First-principles data

r2SCAN+U predicts that Ba2Cu6La2O13Sr2 (space group Fmm2, orthorhombic) has a Sr quadrupolar coupling magnitude of 41.3 MHz, a highest zero-field quadrupole resonance frequency of the Sr nuclei of 6.69 MHz, a La-site Vzz of -12.3 ×10²¹ V/m², an EFG asymmetry (La) of 0.11, a La quadrupolar coupling magnitude of 61.2 MHz and a highest zero-field quadrupole resonance frequency of the La nuclei of 13.1 MHz.

DFT-r2SCAN gives the (110) surface of LiZnPO4·H2O (space group Pna21) (ending in half a plane of Li2H4 over O) a shift of the outer H atoms toward the vacuum, relative to the slab midplane of 0.13 Å and a shift of the outer Li atoms toward the vacuum, relative to the slab midplane of -0.16 Å.

DFT-r2SCAN predicts that HfZrNiIr (space group F-43m) has a plasma energy ħω_p of 5.08 eV, a square root of the mean-square Fermi velocity of 4.56 ×10⁵ m/s and a ρλ of 8.88 ×10⁻¹⁶ Ω m².

DFT-r2SCAN predicts that GeSiTi (space group Cmcm, orthorhombic) has a G-modulus of 94.7 GPa, an elastic modulus of 227 GPa, a Poisson's coefficient ν of 0.20, a theoretical density of 5.43 g/cm³, an incompressibility K of 120 GPa and a universal elastic anisotropy (AU) of 0.32.

r2SCAN+U gives Ag2Ni2O5 (space group Fmmm, orthorhombic) a ΔHf of -0.45 eV per atom.

DFT-r2SCAN predicts that MnPt8 (space group I4/mmm, tetragonal) has a Mn magnetic moment of 4.06 μ_B.

DFT-r2SCAN gives Ca2Ga3Pt4Y (space group P-4m2, tetragonal) an average volume per atom of 20.1 A^3/atom.

r2SCAN+U shifted to the HSE06 gap predicts that NiAlF5 (space group Immm) has an optical absorption edge at 1 μm⁻¹ (direct transitions only) of 6.89 eV, a theoretical E_onset − Eg of 0.95 eV, an α_dir(589 nm) of 0.00 per μm and a η_max of an ideal 0.5 μm thick solar cell (direct transitions only) of 0.0 %.

r2SCAN+rVV10 with HSE06 band edges predicts that the BN(110) (F-43m)/PbF4(001) (I4/mmm) heterojunction has a valence band discontinuity ΔEv (positive if higher in BN) of 2.31 eV and a conduction band discontinuity ΔEc (positive if higher in BN) of 4.35 eV.

DFT-HSE06 predicts that Ag3CuI4 (space group I-42m) has a theoretical electronic band gap of 2.43 eV.

DFT-r2SCAN predicts that CuSb3Zr5 (space group P63/mcm, hexagonal) has a 400–700 nm absorption cross section per volume of a sphere in water in the small-particle limit of 15 μm²/μm³ and a 700–1350 nm absorption cross section per volume of a sphere in water in the small-particle limit of 5.8 μm²/μm³.

DFT-r2SCAN gives ordered Ga0.5Al0.5Sb (space group I-42d, tetragonal) a Fröhlich effective mass for holes of 0.34 mₑ and an electron Fröhlich mass of 0.19 mₑ.